Computed values

With HSE06, we obtain for YHfPtPd [F-43m, cubic] a volume per atom of 19.7 Å³/atom.

With HSE06, we obtain for Ba2PtB10 [Pbam, orthorhombic] a calculated band gap E_g of 0.15 eV.

With r²SCAN+U, we obtain for Ba2CaCuMo2F14 [C2/c, monoclinic] a splitting between the top valence band and the next same-spin band of 0.00 eV and a magnitude of the VBM offset between spin channels of 1.36 eV.

Calculations on Nb2O2(Se2O5)(SeO3)2 [Pc] with r2SCAN (remark: signs depend on the cell's orientation) yield a piezoelectric stress constant (e31) of -0.01 C m⁻², a piezoelectric stress constant (e32) of 0.01 C m⁻², a piezoelectric stress constant (e33) of 0.37 C m⁻² and a piezoelectric stress constant (e35) of 0.04 C m⁻².

Calculations on the 121Sb Mössbauer spectrum of La4Bi2SbTe [P2/m] with r²SCAN+rVV10 yield an isomer shift at Sb nuclei (InSb standard) of 1.13 mm/s, a quadrupolar coupling constant at the Sb nucleus of -0.66 mm/s, a V_zz at the Sb nucleus of 1.50 ×10²¹ V/m² and an electric field gradient asymmetry η at the antimony nucleus of 0.70.

With r²SCAN+U, we obtain for cobalt(II) oxide (CoO) [R-3m, rhombohedral] a Bader volume averaged over Co sites of 8.7 Å^3 and a Bader volume averaged over O sites of 10.6 Å^3.

Calculations on La4BiSbO10 [P-1] (no spin) with r²SCAN+rVV10 yield a volume per atom of 14.7 Å³/atom.

Calculations on a neutral vacant S site (Va_S) in ordered SrTe0.75S0.25 [P2/c, monoclinic] (S-rich conditions) with r²SCAN+rVV10 yield a formation energy before geometry optimization of 5.33 eV and a change in total magnetic moment of 0.0 μB.

Calculations on BPSe4 [I222, orthorhombic] with r²SCAN+rVV10 shifted to the HSE06 gap yield a calculated energy difference ΔE (absorption onset minus band gap) of 0.77 eV, an E_onset (direct absorption, α = 10/μm) of 3.10 eV, a 589 nm absorption coefficient due to k-conserving transitions of 0.065 per μm and a theoretical maximum power conversion efficiency of a 0.5 μm thick solar cell from direct absorption of 9.4 %.

Calculations on LaZn3Al [I4mm, tetragonal] with LDA yield a volume per atom of 18.6 Å³/atom.

With r2SCAN, we obtain for Y2RhGeSi [C2/m] a D(E_F) of 0.43 per eV per atom.

Calculations on Mn3Co4 [I4/mmm, tetragonal] with PET-OMat-S (machine-learned potential) yield a formation energy per atom of -0.03 eV atom⁻¹.

Calculations on perovskite lanthanum lutetium oxide (temperature: 300) with Boltzmann equation in PBEsol yield a mean κ_L at 300 K (BTE, PBEsol) of 2.14 W/(m·K), a smallest principal value of the PBEsol BTE lattice thermal conductivity tensor at 300 K of 2.10 W/(m·K), a max/min anisotropy ratio of κ_lat at 300 K from Boltzmann transport calculations using the PBEsol functional of 1.03, a phonon ⟨Γ/ω⟩ at 300 K (PBEsol, BTE) of 5.74 % and a ratio of off-diagonal to total phonon thermal conductivity at 300 K in a PBEsol BTE calculation of 23.06 %.

With r²SCAN+rVV10, we obtain for TlSmGeS4 [P2_1/m, monoclinic] a hole effective mass along b of 0.49 mₑ, a hole effective mass at 19° from the a axis of 2.8 mₑ and a hole effective mass at 19° from the c* axis of 3.3 mₑ.

With r²SCAN shifted to the HSE06 gap, we obtain for Li2ThSnS4 [P2/m] a calculated energy difference ΔE (absorption onset minus band gap) of 1.05 eV, an E_onset (direct absorption, α = 10/μm) of 2.86 eV, a 589 nm absorption coefficient due to k-conserving transitions of 0.22 per μm and a theoretical maximum power conversion efficiency of a 0.5 μm thick solar cell from direct absorption of 8.7 %.

Calculations on LaCo2Cu [R-3m, rhombohedral] with r2SCAN yield a largest spin magnetic moment in an atom-centered sphere of 1.60 μB.

Calculations on LaCr4Al8 [I4/mmm] with r2SCAN yield a volume per atom of 16.9 Å³/atom.

Calculations on Mg4ZnS2Te3 [R3m] with PBEsol (remark: without LO-TO splitting) yield an ω_max(Γ) of 366 cm^-1.

Calculations on Ru3PdAl4 [Im-3m, cubic] with RPA@r²SCAN yield a ΔE_mix vs. Pm-3m PdAl and Pm-3m RuAl of -48.90 meV/atom.

Calculations on V4AlSnC2 [P-6m2, hexagonal] with r2SCAN yield a Fermi-level DOS including spin-orbit effects of 0.51 per eV per atom.

With r²SCAN with HSE06 band edges, we obtain for the NbZn3/AlN (000-1) metal-semiconductor junction (remark: this method failed its lab check) a Schottky barrier to the conduction band of 3.48 eV and a Schottky barrier to the valence band of 2.13 eV.

Calculations on La5V3O7Se6 [Pmmn, orthorhombic] with r2SCAN yield a d(log moment)/d(log volume) of 0.29 and a bulk modulus −V(∂P/∂V) of 89.3 GPa.

Calculations on Na2AuCoO4 [Pm] with PBEsol yield a volume per atom of 14.0 Å³/atom.

Calculations on a substitutional Be impurity at the Al site (Be_Al) in Mg2Al2S5 [P-3m1, trigonal] with r²SCAN+rVV10 with HSE06 band edges (remark: further charges may be stable) yield a (−/0) defect level above the top of the valence band of 0.74 eV and a (−/0) defect level below the bottom of the conduction band of 2.19 eV.

Calculations on tantalum phosphide (TaP) [I4_1md, tetragonal] (+1.6% [110] uniaxial strain, lateral dimensions fixed) with LDA yield a strain energy E_s of 5.743 meV/atom and a uniaxial stress (+ tensile, − compressive) of 7.662 GPa.

Calculations on C9H10Cl2N2 [P-1, triclinic] with HSE06 yield a calculated min. direct gap of 3.23 eV and a calculated energy gap including spin-orbit interaction of 3.23 eV.

Calculations on Zr4BN [Imma, orthorhombic] with r2SCAN yield an ε_2 at 3 eV excluding the intraband (Drude) term of 9.6 and an ε_2 at 5 eV excluding the intraband (Drude) term of 7.9.

Calculations on In2Se3-tet/HgI2 bilayer with r²SCAN+rVV10 with HSE06 band edges (remark: this method failed a lab check: barrier for holes) yield a VBO (bottom layer − the top layer) of -0.952 eV.

With HSE06, we obtain for Ca4SiTe2 [Cc, monoclinic] a calculated min. direct gap of 1.67 eV and a calculated energy gap including spin-orbit interaction of 1.37 eV.

With r2SCAN, we obtain for the 193Ir Mössbauer parameters of IrZn2 [P4/mmm, tetragonal] a δ(Ir) relative to metallic Ir of -0.15 mm/s.

With r2SCAN, we obtain for CaSc3Au4 [R-3m, rhombohedral] an unscreened free-carrier plasma energy ħω_p of 4.68 eV, a smallest eigenvalue of the unscreened plasma frequency tensor of 4.01 eV, a first (lowest) plasmon energy of 11.82 eV, a localized surface plasmon resonance quality factor −ε_1/ε_2 at 633 nm of 0.55, a solar absorptance α_s (opaque) of 38 % and a visible transmittance T_vis at a film thickness of 10 nm of 55 %.

Calculations on ordered Cr2Ga0.5Al0.5 [Cmmm, orthorhombic] with r2SCAN yield a modulus of the aluminum nuclear quadrupole coupling e²Qq/h of 2.62 MHz and a max. NQR freq. (Al) of 0.785 MHz.